First-principles data

formula & space group & case & functional & remark & result \\
\hline
trigonal WVS2Se2 & P3m1 & - & optB88-vdW & - & DOS within ~0.2 eV of E$_F$ 0.568 states/eV per atom \\
orthorhombic InTa$_3$ & #65 & - & r²SCAN & - & DOS within ~0.2 eV of E$_F$ 0.834 states/eV per atom; average Fermi velocity 4.063 10⁵ m/s; polarization-averaged intraband plasma energy 5.189 eV; ρ$_{0λ}$ averaged over transport directions 9.793 10⁻¹⁶ Ω m² \\
hexagonal InTi$_4$N$_2$S & #187 & -1.2% biaxial strain in the (11-20) plane & HSE & - & DOS within ~0.2 eV of E$_F$ 0.383 states/eV per atom; E$_{strain}$ 4.483 meV/atom; mean in-plane normal stress in the tension-positive convention -4.662 GPa \\
Ca3LaSe4 & Cmmm & -0.75% uniaxial strain along [010] & GGA-PBEsol & - & DOS within ~0.2 eV of E$_F$ 0.261 states/eV per atom; E$_{strain}$ 0.694 meV/atom; uniaxial stress (tension positive) -1.019 GPa \\
Mo2RhNi & Pmmn & - & r²SCAN & - & DOS within ~0.2 eV of E$_F$ 0.637 states/eV per atom \\
rhombohedral tantalum(IV) sulfide (TaS$_2$) & #166 & -1.6% uniaxial strain along [1-100] & r²SCAN+SOC & - & DOS within ~0.2 eV of E$_F$ 0.495 states/eV per atom; average Fermi velocity 5.332 10⁵ m/s \\
cubic Cu$_3$AsS$_4$ & #215 & +3% uniaxial strain along [001], other dimensions held & r²SCAN+D4 & - & DOS within ~0.2 eV of E$_F$ 0.315 states/eV per atom \\
hexagonal YGe & #194 & started as wurtzite & r²SCAN & - & DOS within ~0.2 eV of E$_F$ 1.138 states/eV per atom; average Fermi velocity 2.988 10⁵ m/s; relative energy vs. the Cmcm polymorph 563.5 meV/atom \\
orthorhombic AlV$_5$ & #65 & - & vdW-DF-cx & - & DOS within ~0.2 eV of E$_F$ 0.994 states/eV per atom \\
CrPt3 & P63/mmc & (0001) surface, 6.7 Å film & r²SCAN & - & DOS within ~0.2 eV of E$_F$ 1.217 states/eV per atom; spin polarisation near the Fermi level 46.48 %; maximum local spin moment 3.673 μB \\
BaCrSe3 & Pm-3m & - & GGA-PBEsol & not the ground state & DOS within ~0.2 eV of E$_F$ 1.009 states/eV per atom; spin polarisation near the Fermi level 70.85 %; G$_{VRH}$ 12.27 GPa; Young's modulus E in the Hill approximation 34.51 GPa; elastic constant C$_{11}$ 72.00 GPa; elastic constant C$_{12}$ 56.35 GPa \\
orthorhombic GaRu & #71 & - & r²SCAN+SOC & - & DOS within ~0.2 eV of E$_F$ 0.681 states/eV per atom; average Fermi velocity 4.490 10⁵ m/s \\